When Y4RuZn3 (space group No. 123) is calculated with PBEsol, the unit-cell volume is 168.7 Å³, the number of formula units Z is 1 and the volume per atom is 21.09 Å³.

We ran PET-MAD-S 1.6 (machine-learned potential) on K3ScH2F4 (space group C2/m) and found that its unit-cell volume (20 atoms) is 350.5 Å³.

When La2MgCrO6 (space group No. 2) is calculated with r2SCAN, the unit-cell volume is 117.6 Å³, the number of formula units Z is 1 and the volume per atom is 11.76 Å³.

When LiTi2S4 (space group No. 156) is calculated with vdW-DF-cx, the unit-cell volume (Z = 1) is 118.7 Å³ and the volume per atom is 16.96 Å³.

When tin monosulfide (SnS) (space group No. 62) is calculated with PET-OMat-S (machine-learned potential), the unit-cell volume is 205.3 Å³, the number of formula units Z is 4 and the volume per atom is 25.66 Å³.

We ran r2SCAN+rVV10 on TaOsTe4 (space group No. 31) and found that its unit-cell volume (Z = 4) is 626.9 Å³.

When In5Ga3Se8 (space group No. 156) is calculated with MACE-MPA-0+D3(BJ) (machine-learned potential), the unit-cell volume is 449.0 Å³ and the number of atoms in the cell is 16.

When Bi4Se3Te3 (space group No. 8) is calculated with r2SCAN+D3(BJ), the unit-cell volume is 638.0 Å³ and the number of formula units Z is 2.

We ran r2SCAN on SrIr2Si2 (space group No. 139) and found that its unit-cell volume (Z = 2) is 178.3 Å³.

When H2HgSiO4 (space group Pm) is calculated with PBEsol, the unit-cell volume (Z = 1) is 68.71 Å³.

When Hf2Au (space group No. 139) is calculated with r2SCAN, the unit-cell volume is 121.1 Å³, the number of formula units Z is 2 and the volume per atom is 20.19 Å³.

When CsNaHgTe2 (space group No. 119) is calculated with vdW-DF-C09, the unit-cell volume is 345.3 Å³, the number of formula units Z is 2 and the volume per atom is 34.53 Å³.